At the PET-OMAD-S (machine-learned potential) level, Ag5Sn (P-62m) shows a lowest zone-center optical phonon frequency (negative if imaginary) of 56.28 cm^-1. At the vdW-DF-C09 level, Ga2HfMg (P4/mmm, no. 123) shows a lowest zone-center optical phonon frequency (negative if imaginary) of 115.0 cm^-1. According to r2SCAN, MgZr3O (Pm-3m) has a lowest zone-center optical phonon frequency (negative if imaginary) of -88.81 cm^-1. At the PBEsol level, InIrLiNb (F-43m, no. 216) shows a lowest zone-center optical phonon frequency (negative if imaginary) of 170.5 cm^-1 and an optical birefringence (extraordinary minus ordinary) of 0.000. According to PET-MAD-S 1.6 (machine-learned potential), Hg2Mg2Se3Te (P-4m2) (+1.6% biaxial strain in the (100) plane) has a lowest zone-center optical phonon frequency (negative if imaginary) of 15.36 cm^-1. At the HSE06 level, Cd2Zn2SeS3 (C2) shows a lowest zone-center optical phonon frequency (negative if imaginary) of 64.04 cm^-1. According to PET-OMAD-S (machine-learned potential), ordered Cd0.5Zn0.5PbSb2 (I-4, no. 82) has a lowest zone-center optical phonon frequency (negative if imaginary) of 32.58 cm^-1. According to r2SCAN, CGeSiSn (Cc, no. 9) (at 5 GPa) has a lowest zone-center optical phonon frequency (negative if imaginary) of 101.0 cm^-1. At the LC-ωPBE level, ordered Na1.5Rb0.5AgBi (Pm, no. 6) shows a lowest zone-center optical phonon frequency (negative if imaginary) of 47.00 cm^-1. At the PET-OMat-S (machine-learned potential) level, NiPZr (P-6m2, no. 187) shows a lowest zone-center optical phonon frequency (negative if imaginary) of 145.0 cm^-1. At the PBEsol level, ordered YSc0.5In0.5N2 (P4/mmm, no. 123) (-1% (001) biaxial strain) shows a lowest zone-center optical phonon frequency (negative if imaginary) of -202.4 cm^-1. At the PET-OMat-S (machine-learned potential) level, AgNi2PdSn2 (Cmmm, no. 65) shows a lowest zone-center optical phonon frequency (negative if imaginary) of 31.02 cm^-1. According to MACE-MPA-0 (machine-learned potential), FeIr4Zn (P4/mmm) (remark: not the ground state) has a lowest zone-center optical phonon frequency (negative if imaginary) of 51.24 cm^-1. At the BLYP level, Mg5Sr (P6/mmm, no. 191) shows a lowest zone-center optical phonon frequency (negative if imaginary) of 72.98 cm^-1. At the PBEsol level, Ag2GaGeSr (Imm2, no. 44) shows a lowest zone-center optical phonon frequency (negative if imaginary) of 48.07 cm^-1, a λep of 0.664 and an electronic mean free path ℓ at 300 K of 5.172 nm. At the SevenNet-0 (machine-learned potential) level, AuPdPtTi (I-4m2, no. 119) shows a lowest zone-center optical phonon frequency (negative if imaginary) of 86.48 cm^-1. According to r2SCAN, CdMgMoO6Sr (F-43m, no. 216) has a lowest zone-center optical phonon frequency (negative if imaginary) of -263.9 cm^-1 and an optical birefringence (extraordinary minus ordinary) of 0.000. At the SevenNet-0 (machine-learned potential) level, BaSiAs2O8 (C2/m) shows a lowest zone-center optical phonon frequency (negative if imaginary) of 62.52 cm^-1. At the r2SCAN level, AlO4W (C2/m, no. 12) (-1% (010) biaxial strain) shows a lowest zone-center optical phonon frequency (negative if imaginary) of 149.5 cm^-1. At the PBEsol level, AgAsCa2 (Fm-3m, no. 225) shows a lowest zone-center optical phonon frequency (negative if imaginary) of 75.27 cm^-1. According to rVV10, CaN2Cl2 (C2/m) (+0.8% biaxial strain in the (001) plane) has a lowest zone-center optical phonon frequency (negative if imaginary) of 36.32 cm^-1. According to HSE06+D3, BeMn2O8 (P-3m1) has a lowest zone-center optical phonon frequency (negative if imaginary) of -96.78 cm^-1. According to HSE06, IrMo5 (Cmmm, no. 65) has a lowest zone-center optical phonon frequency (negative if imaginary) of 97.78 cm^-1. According to HSE06, AgInRuH6 (P312) (on the lattice of KInRuH6) (remark: doubtful: this method may have relaxed the cell to another structure than the given one) has a lowest zone-center optical phonon frequency (negative if imaginary) of -95.24 cm^-1.